Compound, Symmetry, Theory, Remark, Result
β1-NiZn, -, r²SCAN, -, volume of the conventional unit cell (2 atoms) 23.12 Å³
C15 ZrMo₂, No. 227, EAM (force field), -, unit cell volume 434.1 Å³; number of atoms in the cell 24
rhombohedral ScCu₃Se₃, No. 148, PET-OMat-S+D3(BJ) (machine-learned potential), -, unit-cell volume (hexagonal axes) 742.1 Å³; number of formula units Z 6
orthorhombic Cu₂BeSiSe₄, No. 31, r²SCAN, -, unit cell volume (Z = 2) 315.2 Å³
orthorhombic TlAuSe, No. 63, GGA-PBEsol, -, volume of the unit cell (Z = 4) 333.9 Å³; volume per atom 27.83 Å³
trigonal GaAlB₂N₄, No. 156, rev-vdW-DF2, -, conventional cell volume 67.51 Å³; number of formula units Z 1
tetragonal Al₄P₂AsSb, No. 111, GGA-PBE, -, volume of the unit cell 189.2 Å³; number of formula units Z 1
stannite Cu₂HgSnSe₄, No. 121, PET-OMat-S (machine-learned potential), -, conventional cell volume (16 atoms) 407.9 Å³
tetragonal CuAgAl₂Te₄, No. 82, BEEF-vdW, -, unit-cell volume (Z = 2) 486.0 Å³
cubic perovskite CsPbI₃, -, GGA-PBEsol, -, unit cell volume 245.3 Å³; number of atoms in the cell 5
B2 AuMg, Pm-3m, PET-OMat-S (machine-learned potential), -, unit cell volume (Z = 1) 36.08 Å³
tetragonal Nb₂Co₅ZnB₂, No. 127, r²SCAN, -, cell volume (20 atoms) 219.0 Å³
ZnHgTe2, P3m1, PBE0, -, unit cell volume 256.6 Å³; number of atoms in the cell 8
LaLuO3, P3m1, CHGNet 0.3.0 (machine-learned potential), -, volume of the conventional unit cell (Z = 1) 73.73 Å³; volume per atom 14.75 Å³
hexagonal HgO, No. 186, r2SCAN+D3(BJ), doubtful: it relaxed to a cell whose proportions differ from the given one's by over 8%, conventional cell volume (Z = 2) 67.33 Å³; volume per atom 16.83 Å³
tetragonal TiRu, No. 129, GGA-PBE, -, volume of the unit cell (Z = 2) 60.71 Å³; volume per atom 15.18 Å³
orthorhombic Al₄CO₄, No. 36, PET-OMat-S (machine-learned potential), -, unit cell volume 456.9 Å³; number of atoms in the cell 36; volume per atom 12.69 Å³
trigonal GaSiO₃, No. 162, GGA-PBEsol, -, volume of the conventional unit cell (Z = 2) 115.0 Å³; volume per atom 11.50 Å³
orthorhombic SrPtSe₂, No. 63, r²SCAN, -, unit cell volume 422.6 Å³; number of formula units Z 4
orthorhombic SiGe, No. 44, GGA-PBEsol, -, volume of the conventional unit cell 255.3 Å³; number of atoms in the cell 12; volume per atom 21.28 Å³
monoclinic Ta₈Au, No. 12, GGA-PBEsol, -, unit cell volume (18 atoms) 315.7 Å³
cubic Be₃HgSe₄, No. 215, GGA-PBEsol, -, cell volume V (Z = 1) 156.5 Å³
rhombohedral AgSb₂Te₄, No. 166, rev-vdW-DF2, -, "unit cell volume (hexagonal axes, Z = 3) 625.8 Å³"
rhombohedral In₄TeSeS₂, No. 160, SevenNet-0+D3(BJ) (machine-learned potential), -, unit cell volume (hexagonal axes) 685.9 Å³; number of formula units Z 3; volume per atom 28.58 Å³
cubic MnZn₃, No. 221, GGA-PBEsol, not the ground state, unit cell volume 52.15 Å³; number of atoms in the cell 4; volume per atom 13.04 Å³
cubic SrCaAgSb, No. 216, GGA-PBEsol, -, cell volume V 444.2 Å³; number of formula units Z 4
cubic Ca₄Pd, No. 221, LAK, -, unit cell volume 190.6 Å³; number of formula units Z 1
monoclinic Zn₆TeS₂Se₃, No. 5, GGA-PBEsol, -, unit cell volume (Z = 2) 530.9 Å³; volume per atom 22.12 Å³
Rb2TlBr3, Immm, MACE-MPA-0 (machine-learned potential), -, unit-cell volume 499.1 Å³; number of atoms in the cell 12
cubic TiO₂, No. 225, GGA-PBE, -, unit cell volume (Z = 4) 113.1 Å³; volume per atom 9.426 Å³
trigonal PbI₂, No. 164, HSE06+D3, -, conventional cell volume 120.5 Å³; number of atoms in the cell 3; volume per atom 40.18 Å³
Lu3TaO7, P21/c, r2SCANh, -, cell volume (44 atoms) 557.0 Å³; volume per atom 12.66 Å³